DFT results

- Zr3HfSeTe7 (#6): HSE06+D3(BJ) cell volume V 329.2 Å³, number of formula units Z 1, volume per atom 27.44 Å³
- Nb2C (P-3m1): PET-OMAD-S (machine-learned potential) cell volume V 41.50 Å³, number of atoms in the cell 3, volume per atom 13.83 Å³
- CsHgBrCl2 (P3221): r²SCAN+rVV10 cell volume V 489.5 Å³, number of atoms in the cell 15
- Be2PN3 (#36): DFT-PBEsol cell volume V 187.1 Å³, number of formula units Z 4
- AlIn5P5Sb (#25): GFN1-xTB (tight binding) cell volume V (Z = 1) 317.6 Å³
- HgSb4Te7 (#164): HSE06+D3 cell volume V 355.6 Å³, number of atoms in the cell 12
- InSCl (#160): PET-MAD-S 1.6+D3(BJ) (machine-learned potential) cell volume V (hexagonal axes, Z = 3) 248.6 Å³
- Ca3YNP2 (Immm): optPBE-vdW cell volume V 313.9 Å³, number of atoms in the cell 14, volume per atom 22.42 Å³
- Pb3Y (#221): vdW-DF-cx cell volume V (Z = 1) 113.2 Å³
- Nb2CN (#38): DFT-PBEsol cell volume V (Z = 6) 278.7 Å³
- Ca2SiTe4 (#10): MACE-MPA-0 (machine-learned potential) (remark: doubtful: it relaxed to a cell whose proportions differ from the given one's by over 8%) cell volume V 214.5 Å³, number of formula units Z 1, volume per atom 30.64 Å³
- H2PbMoO6 (#148): PET-OMAD-S (machine-learned potential) cell volume V (hexagonal axes, Z = 3) 282.0 Å³
- ReSTe (#187): PBE+D3(BJ) cell volume V 121.1 Å³, number of atoms in the cell 6
- AlCsO2 (#227): DFT-r2SCAN cell volume V 536.6 Å³, number of atoms in the cell 32
- Y2Se3 (#15): PET-MAD-S 1.6 (machine-learned potential) cell volume V 576.7 Å³, number of formula units Z 4, volume per atom 28.83 Å³
- SbGaN2 (P3m1): SCAN cell volume V (Z = 1) 65.14 Å³, volume per atom 16.28 Å³